Simulation summary

Formula	Symmetry	Functional	Remark	Result
TiNiCo<sub>5</sub>	P4/mmm	EAM (force field)	doubtful: it relaxed to a cell whose proportions differ from the given one's by over 8%	unit cell volume (Z = 1) 91.06 Å³
Na<sub>3</sub>BaSr<sub>2</sub>P<sub>3</sub>	Amm2	r2SCAN+SOC	-	volume of the conventional unit cell 474.9 Å³; number of formula units Z 2
ordered Sn<sub>0.5</sub>Ge<sub>0.5</sub>Te	P4/mmm	DFT (PBEsol)	-	cell volume (4 atoms) 113.1 Å³; volume per atom 28.29 Å³
KCdSb	P4/nmm	DFT (PBEsol)	-	unit cell volume (6 atoms) 187.0 Å³
In<sub>3</sub>BP<sub>3</sub>As	R3m	r2SCAN meta-GGA	-	unit-cell volume (hexagonal axes) 550.7 Å³; number of atoms in the cell 24
CaGaGe	P6<sub>3</sub>/mmc	SevenNet-l3i5 (machine-learned potential)	-	conventional cell volume 273.0 Å³; number of formula units Z 4
Ti<sub>7</sub>Nb(CO<sub>3</sub>)<sub>16</sub>	P-1	r2SCAN meta-GGA	-	volume of the unit cell (72 atoms) 853.9 Å³; volume per atom 11.86 Å³
Lu<sub>2</sub>Ti<sub>4</sub>Ga<sub>3</sub>N<sub>3</sub>	Cmcm	DFT (PBEsol)	-	unit cell volume (Z = 4) 663.4 Å³; volume per atom 13.82 Å³